Calculations on Si2CGe (Cm) with PET-OMat-S (machine-learned potential) yield a volume of 15.4 Å³ per atom.
With HSE, we obtain for Gd4P3Sb (Cmmm) a volume of 25.3 Å³ per atom.
With r²SCAN, we obtain for Ac2UNpN6 (Fm-3m) an energy above hull of 43 meV/atom, a cohesive energy of 6.12 eV/atom, a density of 10.66 g/cm³ and a formation energy with spin-orbit coupling of -1.598 eV/atom.
With r²SCAN, we obtain for the Y3Ge7(001) surface (Cmmm) (4 Ge (out of 5 Ge) termination above Y3Ge2) a work function of 4.77 eV.